DFT results

orthorhombic IrPt2Zn8 (space group Immm); r2SCAN; cell volume V (Z = 2): 317.2 Å³
tetragonal Hf2MoAu (space group P4/mmm); PET-OMat-S (machine-learned potential); cell volume V: 75.76 Å³; number of formula units Z: 1
orthorhombic Ca2CdBi2 (space group Cmc2_1); r2SCAN+rVV10; cell volume V: 614.4 Å³; number of atoms in the cell: 20
monoclinic YVOSe2 (space group C2/m); r2SCAN+D3(BJ); cell volume V (Z = 4): 353.8 Å³